{"formula": "BaTa2Si4O14", "sg": "Pc, no. 7", "xc": "a learned potential, harmonic, at constant volume, without any electrons' part, on a structure that the potential relaxed and DFT didn't", "harmonic phonon heat capacity at 298 K calculated with a machine-learned potential [J/(mol K)]": 346}
{"formula": "palladium zirconium oxide PdZr7O16", "sg": "P1, no. 1", "xc": "a learned potential, harmonic, at constant volume, without any electrons' part, on a structure that the potential relaxed and DFT didn't", "harmonic phonon heat capacity at 298 K calculated with a machine-learned potential [J/(mol K)]": 442}
{"formula": "iron silicide FeSi3", "sg": "P2/m, no. 10", "xc": "PET-MAD, harmonic, at constant volume, on a structure that the potential relaxed and DFT didn't", "harmonic phonon heat capacity at 298 K calculated with a machine-learned potential [J/(mol K)]": 83.6}
{"formula": "magnesium mercury sulfide Mg2HgS3", "sg": "Fdd2, no. 43", "xc": "a learned potential, harmonic, at constant volume, on a structure that the potential relaxed and DFT didn't", "harmonic phonon heat capacity at 298 K calculated with a machine-learned potential [J/(mol K)]": 133.2}